Computed values

[r²SCAN+U] CrCuO₂ in P6₃/mmc, #194: average phonon frequency of the Cu atoms = 165 cm⁻¹, average phonon frequency of the Cr atoms = 319 cm⁻¹, average phonon frequency of the O atoms = 513 cm⁻¹
[r²SCAN+U+rVV10] VScRbCl₆ in P3̄1c, #163: magnetisation μ0M = 0.13 T